DFT results

We ran DFT (r2SCAN) on Sc5Ru6Si in Immm and found that its λ_dip (reflectance) is 620 nm and its reflectance R(λ_dip) is 37 %. We ran r2SCAN+rVV10 on La₂Ru in C2/m and found that its main component Vzz of the EFG tensor at Ru is -9.95 ×10²¹ V/m², its EFG asymmetry parameter η at the Ru site is 0.58, its abs(CQ) for Ru is 111 MHz and its highest ν_NQR(Ru) is 31.4 MHz. When n-type carriers in Ba₄TeSe₃ in Pmmm is calculated with r2SCAN+SOC, the (S²σ/τ)_max at T = 300 K is 10 ×10¹⁰ W/(m K² s), the (S²σ/τ)_max at T = 600 K is 29 ×10¹⁰ W/(m K² s) and the (S²σ/τ)_max at T = 900 K is 52 ×10¹⁰ W/(m K² s). We ran DFT (r2SCAN) on ScZrIrZn in F4̄3m and found that its density of states at the Fermi level with spin-orbit coupling is 0.43 per eV per atom and its SOC-corrected cohesive energy is 5.07 eV atom⁻¹. When Na₆CdCl₈ in Fm3̄m is calculated with DFT (r2SCAN), the B/G is 1.62, the speed of longitudinal sound waves is 4.08 km/s, the shear-wave speed cs is 2.38 km/s, the average sound velocity is 2.64 km/s, the Debye temperature is 274 K and the κph,min is 0.60 W/mK. When the MgS–Si₁₋ₓGeₓ (x = 0.875) heterointerface, coherently strained to (110)-oriented GaAs is calculated with HSE06+SOC (remark: this method failed a lab check: barrier for electrons), the conduction band offset Ec(Si₀.₁₂₅Ge₀.₈₇₅) − Ec(MgS) is -0.537 eV. We ran DFT (r2SCAN) on NiPdGa in Pnma and found that its average QTAIM charge of Ni is -0.08 e, its average QTAIM charge of Pd is -0.41 e and its average QTAIM charge of Ga is 0.49 e. When AgHg₂BSe₄ in I4̄ is calculated with r2SCAN+SOC (remark: The undoped crystal's own electrons and holes change the coefficient by 10 μV/K or more up to 10¹⁸ per cm³ at 300 K, up to 10¹⁹ at 600 K and up to 10²⁰ at 900 K, and the second set's often at heavier doping and lower temperature too. Those values, of which some even have their sign reversed, hang on the gap, and on giving electrons and holes the same relaxation time. r2SCAN usually makes a gap too narrow. HSE06 gives these bands a gap of 0.59 eV), the undoped thermopower at 300 K with ∇T along a is -154 μV K⁻¹, the undoped thermopower at 600 K with ∇T along a is -103 μV K⁻¹, the undoped thermopower at 900 K with ∇T along a is -89 μV K⁻¹, the intrinsic c-axis thermopower at 300 K is -111 μV K⁻¹, the intrinsic c-axis thermopower at 600 K is -79 μV K⁻¹ and the intrinsic c-axis thermopower at 900 K is -62 μV K⁻¹. We ran DFT (r2SCAN) on a (001)-oriented surface of TiNiIrPt in Pmmm (outermost layer TiIr, subsurface NiPt) and found that its electron work function is 5.06 eV. When Ba₂ZnGeO in P2₁/m (300 K) is calculated with r2SCAN+rVV10, the lattice thermal conductivity κL in the a direction is 1.4 W/mK, the b-direction phonon thermal conductivity kph is 1.8 W/mK and the lattice thermal conductivity along the c axis is 1.2 W/mK. We ran DFT (r2SCAN) on Na₂ZnSnCl₆ in R3 and found that its frequency of the lowest Γ-point optical mode (negative values denote imaginary frequencies) is 58.79 cm^-1. When Sc3MoN4 in P2/c is calculated with DFT-PBEsol, the frequency of the lowest Γ-point optical mode (negative values denote imaginary frequencies) is 138.2 cm^-1. When Sc₂NiAl in P4/mmm is calculated with hybrid DFT (HSE06), the frequency of the lowest Γ-point optical mode (negative values denote imaginary frequencies) is 99.19 cm^-1. We ran PET-OMat-S (machine-learned potential) on a Ni(Cu) center in BaCuSn in P6₃/mmc (substitution level 1/8) and found that its ΔE_sub is 0.14 eV. When a (100)-oriented surface of PbLu₂S₄ in Pnma is calculated with DFT (r2SCAN), the valence band maximum below the vacuum level is 5.46 eV. When a neutral S vacancy (site 3 of 3) in Mo4S3Se3Te2 in Cm (24-atom cell, from the pure elements) is calculated with rev-vdW-DF2 (remark: doubtful: it relaxed to a cell whose proportions differ from the given one's by over 8%), the defect formation energy is 3.46 eV.